First-principles data

Rb4OI in P4/nmm by r2SCAN+rVV10 => calculated electronic band gap 0.00 eV
Ga4Ge2RuY2 in #139 by r²SCAN => calculated electronic band gap 0.00 eV
BeF4Sr in #14 by r²SCAN => calculated electronic band gap 8.62 eV
terbium iron garnet (Fe5O12Tb3) by LAK (remark: 4f levels left out) => calculated electronic band gap 1.93 eV
Ga2Se2Te in #9 by G0W0 with spin-orbit coupling => calculated electronic band gap 1.53 eV
LiPtZr in #63 by r²SCAN => calculated electronic band gap 0.00 eV
AsSiY2 in #63 by r²SCAN => calculated electronic band gap 0.00 eV
H-LaBO3 in P21/m by HSE => calculated electronic band gap 6.26 eV